First-principles data

* LiSn(CN$_2$)N (R3m): r2SCAN meta-GGA net spin moment 0.00 Bohr magnetons per atom
* γ-Ca$_2$SiO$_4$ (Pnma): HSE06 hybrid DFT calculated band-gap energy 5.92 eV